Crystal & Symmetry & System & Method & Remark & MLIP-based phonon thermal conductivity in the b direction at 300 K from Boltzmann transport theory [W/(m K)] & c-axis κ$_{lat}$ at 300 K from Boltzmann transport with a machine-learned force field [W/(m K)] \\
\hline
Gd$_2$ReO$_5$ & P4/n, #85 & temperature: 300 & Boltzmann equation in PET-OMat, on a structure that the potential relaxed and DFT didn't & without scattering by spins & 1.76 & 2.36 \\